First-principles data

compound  space group  case  functional  remark  result
Fr₂Li₃IBr₄  Cm  -  r2SCAN+D3(BJ)-ATM  doubtful  m_h* (harmonic average over directions) 1.317 m_0
Ba4PtSI2  P2/m  -  MACE-MPA-0 (machine-learned potential)  -  bulk modulus 20 GPa
MnFe  Pmmn  -  DFT-r2SCAN  -  d_NN(Fe–Fe) 2.50 Å; d_NN(Mn–Mn) 2.50 Å
CoPt7  Fm-3m  +2% biaxial strain in the (001) plane  MS0  doubtful  net spin moment 0.5 μB/atom
cassiterite (tin dioxide)  -  H interstitial, defect formation energy minimized over growth conditions  r2SCAN with HSE06 band edges  -  defect formation energy at mid-gap -0.45 eV
C₁₂H₂₂N₂O₃S  Pc  -  DFT-HSE06  -  calculated smallest valence-to-conduction band separation at the same k-point 4.64 eV; calculated band gap with SOC 4.62 eV
Sm₅Nb₂O₁₂  C2/m  -  DFT-r2SCAN  4f levels left out  calculated electronic band gap 0.9 eV
Ge4Se3S  P-1  F on S's site  r2SCAN+rVV10 with HSE06 band edges  -  ZPL (e⁻ capture at q = 0) 0.75 eV; lattice relaxation energy for electron capture by the 0 charge state 0.36 eV; average phonon energy ⟨ħω⟩ for electron trapping at a defect of charge 0 9 meV; S (Huang–Rhys, lower bound) for e⁻ capture at q = 0 38.0; configuration-coordinate crossing-point barrier for electron capture by the 0 charge state 0.11 eV; luminescence peak if a centre of charge 0 captures an electron radiatively 0.39 eV
CoSeBr  Pmmn  2D form, 1L  DFT-HSE06  -  max. atomic spin moment m_s 0.008 μB
CaB₉N  R3̄m  -  DFT-r2SCAN  -  formation energy -0.6 eV atom⁻¹
Li₂CoW₂O₈  P1̄  -  r2SCAN+U  -  shear modulus 62.1 GPa; Young's modulus (Y) 159 GPa; Poisson's ratio (μ) 0.28; mass density 6.95 g/cm³; modulus of hydrostatic compression 118 GPa; universal anisotropic index 0.34
P63/mmc Dy(10-10) on I41md NbP(103)  -  -  r2SCAN+rVV10  -  interface separation energy 3.20 J m-2; minimum interfacial distance 2.69 Å; interfacial contact potential -1.51 eV
NH₄BF₄  Pnma  -  r2SCAN+rVV10  -  conduction-band effective mass 0.60 m_0
Na₂Ba(SeO₃)₂  P1̄  -  r2SCAN + spin-orbit coupling  -  valence-band spin splitting 0.00 meV; valence-band spin-splitting constant 0.00 eV Å; conduction-band spin splitting 0.00 meV; linear spin-splitting coefficient of the conduction band 0.00 eV Å
BaGaInS₄  P4/nbm  with the lattice vectors of SrGaInS₄  DFT-r2SCAN  -  wavenumber of the lowest-lying optical phonon at the Brillouin zone centre (negative if imaginary) 41.14 1/cm; orientationally averaged electronic relative permittivity ε_r,∞ 5.137; polarization-averaged long-wavelength refractive index 2.267; optical anisotropy Δn (n_e − n_o) 0.254
Rb₃U₂O₅F₂  Cmcm  -  r2SCAN+U  -  nearest-neighbour bond length d(U–O) 2.13 Å; nearest-neighbour bond length d(U–F) 2.34 Å; nearest-neighbour bond length d(Rb–F) 2.78 Å; nearest-neighbour bond length d(Rb–O) 3.03 Å